compound & symmetry & system & functional & result \\
\hline
CrMn$_{2}$Pt & No. 123 & - & r2SCAN meta-GGA & V$_{zz}$ at the Cr nucleus 0.64 ×10²¹ V/m²; EFG asymmetry parameter η at the Cr site 0.00; magnitude of C$_{Q}$(Cr) 2.31 MHz; highest-frequency Cr NQR line 1.15 MHz; V$_{zz}$ at the Mn nucleus 2.38 ×10²¹ V/m² \\
PrRuSi2 & P21/m & - & r2SCAN meta-GGA & B$_{0}$ 131 GPa \\
ordered Cd$_{2}$Sn$_{0.5}$Ge$_{0.5}$O$_{4}$ & No. 12 & +1% biaxial strain in the (010) plane & HSE06 hybrid DFT & longest Ge–X distance (X = first-shell neighbor) 2.011 Å; strain perpendicular to the (010) plane -1.108 % \\
CaS$_{2}$O$_{6}$ & No. 146 & ultrathin sheet, 1 layer & HSE06+D3 & energy of cleavage 0.11 J/m2 \\